[r2SCAN+rVV10] tetragonal ferrous sulfide (FeS): vib. entropy (50 K) = 5.4 J/(mol K), vib. entropy (100 K) = 16.2 J/(mol K), vib. entropy (200 K) = 38.0 J/(mol K), vib. entropy (298 K) = 54.6 J/(mol K), vib. entropy (600 K) = 87.4 J/(mol K), vib. entropy (1000 K) = 112.4 J/(mol K); vs experiment: FeS (pyrrhotite-α): standard entropy = 60.29 J/(mol K) (298 K)
[a learned potential, harmonic, on a structure that the potential relaxed and DFT didn't] Ba2As2O7 (space group P-1): first phononic band gap edge ratio from a machine-learned interatomic potential (upper/lower, 1 when there is no gap) = 1.08, vibrational zero-point energy calculated with a machine learning force field = 67.4 meV per atom, MLIP vibrational entropy S_vib at 298 K = 261 J/(mol K)
[r2SCAN] Er4Ir7Ge6 (space group Im-3m): vib. entropy (50 K) = 65 J/(mol K), vib. entropy (100 K) = 214 J/(mol K), vib. entropy (200 K) = 452 J/(mol K), vib. entropy (298 K) = 609 J/(mol K), vib. entropy (600 K) = 898 J/(mol K), vib. entropy (1000 K) = 1112 J/(mol K)
[r2SCAN+U] colquiriite-type LiCaNiF6: vib. entropy (50 K) = 12.6 J/(mol K), vib. entropy (100 K) = 49.5 J/(mol K), vib. entropy (200 K) = 133.2 J/(mol K), vib. entropy (298 K) = 202.5 J/(mol K), vib. entropy (600 K) = 344.7 J/(mol K), vib. entropy (1000 K) = 455.4 J/(mol K)
[PBEsol+DMFT] V8SeS3 (space group I4mm): Sommerfeld parameter γ = 27.41 mJ/(mol K²)
[PBEsol+DMFT] Rh2Pt3 (space group R-3m): Sommerfeld parameter γ = 24.330 mJ/(mol K²)
[r2SCAN, quasi-harmonic to first order, at constant pressure, with the electrons' part, if any] Ta3Au2C2 (space group R-3m): r2SCAN-calculated heat capacity Cp at 300 K = 150.5 J/(mol K)
[r2SCAN+U] Mn5O8 (space group C2/m): vib. entropy (50 K) = 8 J/(mol K), vib. entropy (100 K) = 38 J/(mol K), vib. entropy (200 K) = 121 J/(mol K), vib. entropy (298 K) = 204 J/(mol K), vib. entropy (600 K) = 394 J/(mol K), vib. entropy (1000 K) = 550 J/(mol K)
[r2SCAN+rVV10] AgGaSnSe4 (space group I-4): vib. entropy (50 K) = 51.1 J/(mol K), vib. entropy (100 K) = 118.3 J/(mol K), vib. entropy (200 K) = 217.7 J/(mol K), vib. entropy (298 K) = 282.1 J/(mol K), vib. entropy (600 K) = 401.1 J/(mol K), vib. entropy (1000 K) = 490.0 J/(mol K)
[r2SCAN] BaCa2IrO5 (space group Immm): convex hull distance ΔE_hull = 52 meV per atom, crystal binding energy relative to isolated atoms = 5.50 eV/atom, density of states at the Fermi level = 0.21 per eV per atom, bare linear specific-heat coefficient γb = 4.32 mJ/(mol K²), ρ = 6.50 g/cc, spin-orbit-corrected formation energy per atom = -2.451 eV/atom
[r2SCAN] Hf2Ni2Ga (space group P4/mbm): convex hull distance ΔE_hull = 33 meV per atom, crystal binding energy relative to isolated atoms = 5.54 eV/atom, density of states at the Fermi level = 0.56 per eV per atom, bare linear specific-heat coefficient γb = 6.55 mJ/(mol K²), ρ = 11.54 g/cc, spin-orbit-corrected formation energy per atom = -0.574 eV/atom
[PBEsol+DMFT] RuTiAl (space group I4mm): Sommerfeld parameter γ = 17.856 mJ/(mol K²)
[r2SCAN] HfGa (space group Pbcm): convex hull distance ΔE_hull = 29 meV per atom, crystal binding energy relative to isolated atoms = 5.18 eV/atom, density of states at the Fermi level = 0.40 per eV per atom, bare linear specific-heat coefficient γb = 1.90 mJ/(mol K²), ρ = 11.27 g/cc, spin-orbit-corrected formation energy per atom = -0.575 eV/atom
[r2SCAN] MgZr3C (space group Pm-3m): convex hull distance ΔE_hull = 47 meV per atom, crystal binding energy relative to isolated atoms = 5.69 eV/atom, density of states at the Fermi level = 0.48 per eV per atom, bare linear specific-heat coefficient γb = 5.65 mJ/(mol K²), ρ = 5.30 g/cc
[r2SCAN] Pd8As (space group I4/mmm): convex hull distance ΔE_hull = 69 meV per atom, crystal binding energy relative to isolated atoms = 4.08 eV/atom, density of states at the Fermi level = 1.16 per eV per atom, bare linear specific-heat coefficient γb = 24.57 mJ/(mol K²), ρ = 11.44 g/cc
[r2SCAN] AgCu2PS4 (space group Pmn21): vib. entropy (50 K) = 36.0 J/(mol K), vib. entropy (100 K) = 91.2 J/(mol K), vib. entropy (200 K) = 183.2 J/(mol K), vib. entropy (298 K) = 250.4 J/(mol K), vib. entropy (600 K) = 381.6 J/(mol K), vib. entropy (1000 K) = 481.6 J/(mol K)
[r2SCAN] NiAuGa4 (space group P4/mmm): convex hull distance ΔE_hull = 9 meV per atom, crystal binding energy relative to isolated atoms = 3.53 eV/atom, density of states at the Fermi level = 0.32 per eV per atom, bare linear specific-heat coefficient γb = 4.56 mJ/(mol K²), ρ = 8.86 g/cc, spin-orbit-corrected formation energy per atom = -0.298 eV/atom
[r2SCAN] K2RaPtO4 (space group I-4m2): convex hull distance ΔE_hull = 0.0 meV per atom, crystal binding energy relative to isolated atoms = 4.11 eV/atom, density of states at the Fermi level = 0.29 per eV per atom, bare linear specific-heat coefficient γb = 5.52 mJ/(mol K²), ρ = 6.43 g/cc, spin-orbit-corrected formation energy per atom = -1.600 eV/atom
[PBEsol+DMFT] Pd3NaAg2O6 (space group P2/m): Sommerfeld parameter γ = 9.17 mJ/(mol K²)
[r2SCAN] PdCuAuZn (space group F-43m): convex hull distance ΔE_hull = 39 meV per atom, crystal binding energy relative to isolated atoms = 3.51 eV/atom, density of states at the Fermi level = 0.33 per eV per atom, bare linear specific-heat coefficient γb = 3.08 mJ/(mol K²), ρ = 12.61 g/cc, spin-orbit-corrected formation energy per atom = -0.293 eV/atom
[r2SCAN] Sr2BiO4 (space group Pbam): convex hull distance ΔE_hull = 41 meV per atom, crystal binding energy relative to isolated atoms = 4.72 eV/atom, density of states at the Fermi level = 0.29 per eV per atom, bare linear specific-heat coefficient γb = 4.83 mJ/(mol K²), ρ = 6.57 g/cc, spin-orbit-corrected formation energy per atom = -2.187 eV/atom
[r2SCAN+rVV10] Ba2SeF2 (space group I4/mmm): vib. entropy (50 K) = 24.5 J/(mol K), vib. entropy (100 K) = 69.0 J/(mol K), vib. entropy (200 K) = 137.0 J/(mol K), vib. entropy (298 K) = 182.5 J/(mol K), vib. entropy (600 K) = 267.0 J/(mol K), vib. entropy (1000 K) = 330.5 J/(mol K)
[r2SCAN] Ba2In4GaAl3 (space group P-4m2): convex hull distance ΔE_hull = 37 meV per atom, crystal binding energy relative to isolated atoms = 3.13 eV/atom, density of states at the Fermi level = 0.25 per eV per atom, bare linear specific-heat coefficient γb = 5.9 mJ/(mol K²), ρ = 5.51 g/cc
[PBEsol+DMFT] TaNb2WC4 (space group R3m): Sommerfeld parameter γ = 6.120 mJ/(mol K²)